Calculated properties

According to r2SCAN+rVV10, TlYMnSe3 (Cmcm) has a volume of the unit cell (Z = 4) of 645.4 Å³ and a volume per atom of 26.89 Å³.